Calculations on ZrTiGe in P-62m with PBEsol+DMFT yield a linear specific heat coefficient γ of 4.764 mJ/(mol K²).

Calculations on PtV2S6 in C2/m with PBEsol+DMFT yield a linear specific heat coefficient γ of 5.049 mJ/(mol K²).

With PBEsol+DMFT, we obtain for monoclinic BiRhSr in P2$_1$/m, monoclinic a linear specific heat coefficient γ of 4.554 mJ/(mol K²).

Calculations on hexagonal Hf$_6$Sb$_2$V in P$\bar{6}$2m, hexagonal with PBEsol+DMFT yield a linear specific heat coefficient γ of 17.775 mJ/(mol K²).

Calculations on orthorhombic AgBaCuO$_4$Sr in Pmmm, orthorhombic (shear strain of +2.4% between the [100] and [001] directions) with PBEsol+DMFT yield a linear specific heat coefficient γ of 2.216 mJ/(mol K²).

Calculations on cubic Al$_7$Ni in Fm$\bar{3}$m, cubic with PBEsol+DMFT yield a linear specific heat coefficient γ of 8.480 mJ/(mol K²).

Calculations on hexagonal chromium titanium aluminum carbide (TiCr2AlC2) in P6$_3$/mmc, hexagonal (pressurized to 10 GPa) with PBEsol+DMFT yield a linear specific heat coefficient γ of 13.902 mJ/(mol K²).

Calculations on the (10$\bar{1}$0) facet of hexagonal Al$_3$RuTa$_2$ in P6$_3$/mmc, hexagonal (film thickness 4.4 Å) with PBEsol+DMFT yield a linear specific heat coefficient γ of 7.158 mJ/(mol K²).

With PBEsol+DMFT, we obtain for orthorhombic NiPt in Amm2, orthorhombic a linear specific heat coefficient γ of 21.96 mJ/(mol K²). Experiment gives Pt0.5Ni0.5 (alloy, disordered fcc, Fm-3m) a Sommerfeld coefficient of 12.81 mJ/(mol K²) (polycrystal, disordered, low-temperature specific heat).

Calculations on tetragonal Co$_3$Ge in I4/mmm, tetragonal with PBEsol+DMFT yield a linear specific heat coefficient γ of 44.88 mJ/(mol K²).

Calculations on the (11$\bar{2}$0) facet of rhombohedral AgCu$_2$Ni in R3m, rhombohedral (film thickness 3.9 Å) with PBEsol+DMFT yield a linear specific heat coefficient γ of 12.560 mJ/(mol K²).

With PBEsol+DMFT, we obtain for orthorhombic Co$_2$Ge$_2$Lu in Fmmm, orthorhombic a linear specific heat coefficient γ of 8.880 mJ/(mol K²).

With PBEsol+DMFT, we obtain for cubic Co$_2$Ir in Fd$\bar{3}$m, cubic a linear specific heat coefficient γ of 20.160 mJ/(mol K²).

With PBEsol+DMFT, we obtain for Nb2CSe2 in C2/m a linear specific heat coefficient γ of 2.850 mJ/(mol K²).

With PBEsol+DMFT, we obtain for cubic BaNbS$_3$ in Pm$\bar{3}$m, cubic a linear specific heat coefficient γ of 4.015 mJ/(mol K²).

With PBEsol+DMFT, we obtain for cubic HgNb$_3$ in Pm$\bar{3}$n, cubic a linear specific heat coefficient γ of 19.960 mJ/(mol K²).

Calculations on Rh5GaP in P4/mmm with PBEsol+DMFT yield a linear specific heat coefficient γ of 13.265 mJ/(mol K²).

With PBEsol+DMFT, we obtain for Ni3In2Se2 in R-3m (-2.25% biaxial strain in the (11-20) plane) a linear specific heat coefficient γ of 10.045 mJ/(mol K²).

Calculations on LaTiPt2Ga in I-4m2 with PBEsol+DMFT yield a linear specific heat coefficient γ of 9.560 mJ/(mol K²).

With PBEsol+DMFT, we obtain for tetragonal AlCuRu in I4mm, tetragonal a linear specific heat coefficient γ of 9.576 mJ/(mol K²).

With PBEsol+DMFT, we obtain for tetragonal AsNb$_4$Ni in P4/mcc, tetragonal a linear specific heat coefficient γ of 13.536 mJ/(mol K²).

With PBEsol+DMFT, we obtain for a 2D sheet of monoclinic Co$_2$NbTe$_3$ in P2$_1$/m, monoclinic (1-layer-thick film) a linear specific heat coefficient γ of 34.098 mJ/(mol K²).

Calculations on rhombohedral C$_4$SnTa$_2$Ti in R3m, rhombohedral with PBEsol+DMFT yield a linear specific heat coefficient γ of 1.824 mJ/(mol K²).

Calculations on tetragonal CoFeRu$_4$Sc$_6$ in P4/mmm, tetragonal (+3% [100] uniaxial strain) with PBEsol+DMFT yield a linear specific heat coefficient γ of 56.63 mJ/(mol K²).

With PBEsol+DMFT, we obtain for FeCo2Ge4 in C2/m (+2.4% biaxial strain in the (001) plane) a linear specific heat coefficient γ of 24.563 mJ/(mol K²).

Calculations on rhombohedral Al$_4$MnNi$_2$ in R$\bar{3}$m, rhombohedral with PBEsol+DMFT yield a linear specific heat coefficient γ of 58.954 mJ/(mol K²).

Calculations on tetragonal Co$_4$GaNi$_3$ in I4/mmm, tetragonal ((001) plane strained biaxially by -1%) with PBEsol+DMFT yield a linear specific heat coefficient γ of 114.24 mJ/(mol K²).

With PBEsol+DMFT, we obtain for a thin film exposing the (110) face of AgHfZr$_2$ (~9 Å thick, outermost Zr replaced by Nb) a linear specific heat coefficient γ of 16.956 mJ/(mol K²).

With PBEsol+DMFT, we obtain for Pd3InSn2 in P6/mmm a linear specific heat coefficient γ of 3.060 mJ/(mol K²).

With PBEsol+DMFT, we obtain for tetragonal Co$_2$Cu in I4/mcm, tetragonal a linear specific heat coefficient γ of 111.48 mJ/(mol K²).

With PBEsol+DMFT, we obtain for MgTiFe4 in F-43m (+1% uniaxial strain along [111]) a linear specific heat coefficient γ of 66.78 mJ/(mol K²).

Calculations on hexagonal Co$_{12}$Cu$_3$Pd in P$\bar{6}$m2, hexagonal with PBEsol+DMFT yield a linear specific heat coefficient γ of 242.2 mJ/(mol K²).